{"compound": "BaCu5S4", "space_group": "#119", "method": "r2SCAN meta-GGA", "cell volume V [Å³]": 346.0, "number of formula units Z": 2}
{"compound": "MgPb2SnS4", "space_group": "#10", "method": "r2SCAN meta-GGA", "cell volume V (8 atoms) [Å³]": 191.0}
{"compound": "AlBN2", "space_group": "#187", "method": "r2SCAN+rVV10", "cell volume V [Å³]": 45.10, "number of formula units Z": 1, "volume per atom [Å³]": 11.28}
{"compound": "LaZnSn", "space_group": "P63/mmc", "method": "r2SCAN meta-GGA", "cell volume V (12 atoms) [Å³]": 315.5}
{"compound": "Na2LaScSeS3", "space_group": "#6", "method": "r2SCAN meta-GGA", "cell volume V (Z = 1) [Å³]": 188.9}
{"compound": "Mg3ScAlN4", "space_group": "Pnnm", "method": "r2SCAN meta-GGA", "cell volume V [Å³]": 433.4, "number of formula units Z": 4, "volume per atom [Å³]": 12.04}
{"compound": "In", "space_group": "Cmce", "method": "r2SCAN+rVV10", "cell volume V [Å³]": 225.9, "number of atoms in the cell": 8, "volume per atom [Å³]": 28.24}
{"compound": "19H-SiC", "space_group": "P3m1", "method": "PET-MAD-S 1.6 (machine-learned potential)", "cell volume V (Z = 19) [Å³]": 393.5}
{"compound": "KAg2SbS3", "space_group": "#2", "method": "optB86b-vdW", "cell volume V [Å³]": 680.4, "number of atoms in the cell": 28}
{"compound": "Y2NiZn", "space_group": "#225", "method": "optB88-vdW", "cell volume V (16 atoms) [Å³]": 325.1, "volume per atom [Å³]": 20.32}
{"compound": "LiPN2", "space_group": "#33", "method": "r2SCAN meta-GGA", "cell volume V (Z = 4) [Å³]": 148.6}
{"compound": "NaCo2CrF8", "space_group": "#65", "method": "r2SCAN+U", "cell volume V (24 atoms) [Å³]": 286.1, "volume per atom [Å³]": 11.92}